Computed values

CaLa$_5$Se$_6$ in C2/m, #12
functional: r2SCAN+rVV10
absorption cross section per unit volume of a small sphere in water from 400 to 700 nm: 25 μm²/μm³
absorption cross section per unit volume of a small sphere in water from 700 to 1350 nm: 27 μm²/μm³

W$_3$NiB$_3$ in Cmcm, #63
functional: r2SCAN
absorption cross section per unit volume of a small sphere in water from 400 to 700 nm: 12 μm²/μm³
absorption cross section per unit volume of a small sphere in water from 700 to 1350 nm: 4.3 μm²/μm³

SrZn$_3$In in I4mm, #107
functional: r2SCAN
absorption cross section per unit volume of a small sphere in water from 400 to 700 nm: 22 μm²/μm³
absorption cross section per unit volume of a small sphere in water from 700 to 1350 nm: 5.0 μm²/μm³

La2RhGa10 in I4/mmm
functional: r2SCAN
absorption cross section per unit volume of a small sphere in water from 400 to 700 nm: 12 μm²/μm³
absorption cross section per unit volume of a small sphere in water from 700 to 1350 nm: 4.0 μm²/μm³